Compound & Symmetry & Functional & Bulk modulus [GPa] \\
\hline
Rh4Co & No. 166 & PBEsol & 278 \\
MgS2 & Pa-3 & r2SCAN & 68 \\